{"formula": "Pb2In3GaO8", "sg": "R-3m", "xc": "HSE06 hybrid DFT", "volume of the conventional unit cell (hexagonal axes) [Å³]": 606.0, "number of atoms in the cell": 42}
{"formula": "Ba2Cu2PSbF2", "sg": "P4mm", "xc": "r2SCAN meta-GGA", "volume of the conventional unit cell (8 atoms) [Å³]": 169.3, "volume per atom [Å³]": 21.16}